{"compound": "copper(I) tetrachloroaluminate (CuAlCl4)", "space_group": "P-42c", "system": "nickel-on-copper substitution (NiCu), at the defect's most favorable μ limit", "method": "r2SCAN with HSE06 band edges", "formation energy at the VBM for charge state +1 [eV]": 0.16, "formation energy at the VBM for charge state 0 [eV]": 1.44, "formation energy at the VBM for charge state -1 [eV]": 4.82}
{"compound": "CoNiP6", "space_group": "C2/m", "method": "DFT (r2SCAN)", "volume per atom [Å³/atom]": 14}
{"compound": "SnScLa2O", "space_group": "P4/mmm", "method": "DFT (r2SCAN)", "density of states at the Fermi level with spin-orbit coupling [per eV per atom]": 0.50}
{"compound": "OsPbBa2O6", "space_group": "P-1", "method": "DFT (r2SCAN)", "principal EFG component Vzz at the Ba site [×10²¹ V/m²]": -5.06, "ηQ(Ba)": 0.93, "absolute value of the nuclear quadrupole coupling constant of barium [MHz]": 28.8, "highest Ba NQR frequency [MHz]": 16.4, "principal EFG component Vzz at the Pb site [×10²¹ V/m²]": 2.58}